According to r²SCAN+rVV10, triclinic TeSeF in P1̄, triclinic (T = 300 K) (remark: metallic, and in good metals electrons carry most of the heat; the lattice part leaves out scattering by electrons, so may be too high) has a lattice thermal conductivity of 2.7 W/(m K), an isotopically pure lattice thermal conductivity of 2.7 W/(m K), a lattice thermal conductivity in 100 nm grains of 2.3 W/(m K), a lattice thermal diffusivity of 1.5 mm²/s, an isochoric heat capacity of 1.77 MJ/(m³ K) and a heat capacity weighted anharmonic linewidth percent of frequency of 3.7.
According to r2SCAN meta-GGA, triclinic Na₄MoO₅ in P1̄, triclinic has an elastic constant (C11) of 121 GPa, an elastic constant (C12) of 25.5 GPa, an elastic constant (C13) of 21.7 GPa, an elastic constant (C22) of 106 GPa, an elastic constant (C23) of 31.0 GPa and an elastic constant (C33) of 106 GPa.
According to r²SCAN+rVV10, BaNiO3-type BaTiS₃(101̄0) surface has a work function of 4.4 eV.
At the r2SCAN meta-GGA level, triclinic Ni₅Cu₃Zn₃ in P1, triclinic shows an interband ε2 (3 eV) of 11 and an interband ε2 (5 eV) of 8.4.
At the r2SCAN meta-GGA level, HfZr3V8 in R3m shows a magnetic moment of 0.3 μB per atom.
According to BEEF-vdW, monoclinic Ti₆RhNi₅(100) surface in C2/m, monoclinic (12.7 Å thick) has a work function of 4.1 eV.
At the r2SCAN meta-GGA level, orthorhombic LuGaO₃ shows a mean on site force constant (Lu) of 245 N/m, a mean on site force constant (Ga) of 280 N/m and a mean on site force constant (O) of 204 N/m.
According to r2SCAN meta-GGA, La6PdCu in I4/mmm has an electrons per atom (filled shells, La 5d) of 2.3, a band centre from the Fermi level (filled shells, La 5d) of -1.19 eV, an electrons per atom (filled shells, La 4f) of 0.1, a band centre from the Fermi level (filled shells, La 4f) of -1.01 eV, an electrons per atom (filled shells, Pd 4d) of 9.2 and a band centre from the Fermi level (filled shells, Pd 4d) of -3.22 eV.
According to r2SCAN meta-GGA, orthorhombic Ta₃Rh₄Pd in Pmma, orthorhombic has a states at Fermi level with spin-orbit coupling of 0.69 per eV per atom.
At the r2SCAN meta-GGA level, Mg3IrPd2Ga3 in P-62m shows a permittivity at 633 nm (ε1) of -12 and a permittivity at 633 nm (ε2) of 14.
According to r2SCAN meta-GGA, orthorhombic YCuSi₂ in Cmcm, orthorhombic has an energy above competing phases of 52 meV/atom, a cohesive energy of 4.95 eV/atom and a states at Fermi level of 0.17 per eV per atom.
At the r²SCAN+rVV10 level, the Zn(0001)/Sc₂Si₂O₇(110) (thortveitite structure) interface shows a spacing of 2.43 Å.
According to r2SCAN meta-GGA, tetragonal Zr₅MoZn₄ in P4/mmm, tetragonal (remark: metallic, and in good metals electrons carry most of the heat) has a bulk over shear modulus of 2.54, a longitudinal sound speed of 4.96 km/s, a transverse sound speed of 2.52 km/s, a mean sound speed of 2.83 km/s, a Debye temperature of 318 K and a minimum lattice thermal conductivity of 0.80 W/(m K).
At the DFT (PBEsol) level, zincblende MgSe (at p = 0.5 GPa) shows a shear modulus (Hill average) of 14.80 GPa, a Young's modulus (Hill average) of 40.44 GPa, an elastic constant C11 of 60.90 GPa, an elastic constant C12 of 44.79 GPa and an elastic constant C44 of 22.23 GPa.
At the r²SCAN + SOC level, tetragonal BaCo₂AsP in I4mm, tetragonal shows a spin magnetisation of 0.14 T.
According to r2SCAN meta-GGA, tetragonal Ga₂SiTe in I4̄2d, tetragonal has a lowest optical phonon at the zone centre (negative if imaginary) of 65.03 cm⁻¹.